Computed values

RhBa (space group R-3m); r2SCAN+rVV10; exfoliation energy per unit area: 28.5 meV/Å^2; per-atom exfoliation energy: 119 meV/atom; Fermi-level DOS of the isolated layer: 1.03 per eV per atom; Φ_monolayer: 2.29 eV; M_tot (monolayer): 0.33 μB per formula unit
PaHBrCl (space group R3m); r2SCAN+rVV10; exfoliation energy per unit area: 14.6 meV/Å^2; per-atom exfoliation energy: 46 meV/atom; vacuum level difference between the two sides of the monolayer: 0.08 eV; M_tot (monolayer): 2 μB per formula unit
Ba2IrAl (space group R3m); r2SCAN+rVV10; exfoliation energy per unit area: 35.2 meV/Å^2; per-atom exfoliation energy: 143 meV/atom; Φ_monolayer: 2.46 eV; overall nucleus-to-nucleus thickness of the 2D sheet: 4.34 Å; layer strain upon isolation from the bulk: 1.1 %
Sn₂ZnF₆ (space group C2/m); r2SCAN+rVV10; exfoliation energy per unit area: 23.2 meV/Å^2; per-atom exfoliation energy: 74 meV/atom; exfoliation energy E_exf with the layer frozen at its bulk geometry: 32.9 meV/Å^2
V₂RhTe₆ (space group C2/m); r2SCAN+rVV10; exfoliation energy per unit area: 23.6 meV/Å^2; per-atom exfoliation energy: 94 meV/atom; Fermi-level DOS of the isolated layer: 0.27 per eV per atom; Φ_monolayer: 4.84 eV; overall nucleus-to-nucleus thickness of the 2D sheet: 3.70 Å
CrBrCl₂ (space group C2/m); r2SCAN+U+rVV10; exfoliation energy per unit area: 13.3 meV/Å^2; per-atom exfoliation energy: 54 meV/atom; ionization potential (IP) of the isolated layer: 7.39 eV; monolayer electron affinity χ: 4.88 eV
Sb₂Te₃ (space group P-3m1); r2SCAN+rVV10; exfoliation energy per unit area: 20.5 meV/Å^2; exfoliation energy per unit area without the van der Waals term: 4.84 meV/Å^2
Cr₃CoCl₁₂ (space group C2/m); r2SCAN+U+rVV10; exfoliation energy per unit area: 13.1 meV/Å^2
InBiSe₃ (space group R3m); r2SCAN+rVV10; exfoliation energy per unit area: 18.7 meV/Å^2
Sn₃Se₄ (space group R-3m); r2SCAN+rVV10; exfoliation energy per unit area: 21.2 meV/Å^2; exfoliation energy per unit area without the van der Waals term: 6.27 meV/Å^2
PtCa₄ (space group Cmce); r2SCAN+rVV10; exfoliation energy per unit area: 61.7 meV/Å^2; per-atom exfoliation energy: 323 meV/atom; Fermi-level DOS of the isolated layer: 0.74 per eV per atom; Φ_monolayer: 2.82 eV; overall nucleus-to-nucleus thickness of the 2D sheet: 4.45 Å
Ni₂AsTe₂ (space group P6₃/mmc); r2SCAN+rVV10; exfoliation energy per unit area: 25.3 meV/Å^2; per-atom exfoliation energy: 61 meV/atom; E_exf (lower-energy stacking): 25.9 meV/Å^2; Fermi-level DOS of the isolated layer: 0.50 per eV per atom; Φ_monolayer: 4.63 eV
V₃S₂ (space group I4/mmm); r2SCAN+rVV10; exfoliation energy per unit area: 32.4 meV/Å^2; per-atom exfoliation energy: 63 meV/atom; Fermi-level DOS of the isolated layer: 0.60 per eV per atom; Φ_monolayer: 4.48 eV; M_tot (monolayer): 0.75 μB per formula unit
PtSeO₃ (space group P2₁/m); r2SCAN+rVV10; exfoliation energy per unit area: 26.6 meV/Å^2; per-atom exfoliation energy: 74 meV/atom; ionization potential (IP) of the isolated layer: 5.07 eV
LaPtI (space group P-3m1); r2SCAN+rVV10; exfoliation energy per unit area: 13.7 meV/Å^2; per-atom exfoliation energy: 38 meV/atom; ionization potential (IP) of the isolated layer: 5.36 eV
TmO₂H₂Cl (space group P2₁/m); r2SCAN+rVV10 (remark: 4f levels left out); exfoliation energy per unit area: 50.4 meV/Å^2; per-atom exfoliation energy: 90 meV/atom; ionization potential (IP) of the isolated layer: 7.59 eV; monolayer electron affinity χ: 2.60 eV; overall nucleus-to-nucleus thickness of the 2D sheet: 5.27 Å
Tl₃TeCl₇ (space group Cm); r2SCAN+rVV10; exfoliation energy per unit area: 17.9 meV/Å^2; per-atom exfoliation energy: 82 meV/atom; exfoliation energy E_exf with the layer frozen at its bulk geometry: 31.7 meV/Å^2; E_exf (lower-energy stacking): 18.1 meV/Å^2
IrPrCl (space group P-3m1); r2SCAN+rVV10; exfoliation energy per unit area: 15.58 meV/Å^2
ZnAs2O4 (space group P21/c); r2SCAN+rVV10; exfoliation energy per unit area: 22.6 meV/Å^2
GaYI (space group P-3m1); r2SCAN+rVV10; exfoliation energy per unit area: 14.9 meV/Å^2; per-atom exfoliation energy: 37 meV/atom; Fermi-level DOS of the isolated layer: 0.22 per eV per atom; energy overlap between the valence and conduction bands of a single layer: 0.09 eV; Φ_monolayer: 4.17 eV
NpSe₃ (space group P2₁/m); r2SCAN+rVV10; exfoliation energy per unit area: 18.6 meV/Å^2; per-atom exfoliation energy: 54 meV/atom; Fermi-level DOS of the isolated layer: 0.11 per eV per atom; energy overlap between the valence and conduction bands of a single layer: 0.09 eV
Ba₆PN₂ (space group C2/m); r2SCAN+rVV10; exfoliation energy per unit area: 43.9 meV/Å^2; per-atom exfoliation energy: 223 meV/atom; Fermi-level DOS of the isolated layer: 1.06 per eV per atom; Φ_monolayer: 3.06 eV; overall nucleus-to-nucleus thickness of the 2D sheet: 3.25 Å
MoNS (space group R-3m), orbitals: Mo N S; r2SCAN+rVV10; exfoliation energy per unit area: 25.9 meV/Å^2; Mo s contribution to the monolayer valence band maximum: 0.00 %; contribution of molybdenum d orbitals to the top of the valence band of an isolated single layer: 57 %; N s contribution to the monolayer valence band maximum: 0.00 %; N p contribution to the monolayer valence band maximum: 22 %; S s contribution to the monolayer valence band maximum: 0.00 %
Ge₃F₈ (space group P2₁/c); r2SCAN+rVV10; exfoliation energy per unit area: 21.8 meV/Å^2; per-atom exfoliation energy: 64 meV/atom; ionization potential (IP) of the isolated layer: 7.71 eV; monolayer electron affinity χ: 2.45 eV; overall nucleus-to-nucleus thickness of the 2D sheet: 2.57 Å